Simulation summary

Compound  Symmetry  Theory  Result
V2Mn3Al  P4/mmm  PET-OMat-S (machine-learned potential)  unit cell volume (Z = 1) 73.21 Å³; volume per atom 12.20 Å³
Mo1 N4 Zn3  Pmn21  PBE  unit cell volume (16 atoms) 199.0 Å³
RbScS2  R-3m  r2SCAN  unit cell volume (hexagonal axes) 292.2 Å³; number of formula units Z 3
α-cristobalite SiO2  P41212  Tersoff (force field)  unit cell volume (Z = 4) 183.7 Å³
BaTa2O6  P-31m  r2SCAN  unit cell volume 140.8 Å³; number of formula units Z 1; volume per atom 15.65 Å³
cubic CsPbBr3  Pm-3m  PBE  unit cell volume (Z = 1) 216.6 Å³
Ba2Sr3CdO6  Pmm2  PBEsol  unit cell volume 209.3 Å³; number of formula units Z 1
Fe3 O12 Re1 Sr4  Im-3m  r2SCAN+U  unit cell volume 491.2 Å³; number of atoms in the cell 40; volume per atom 12.28 Å³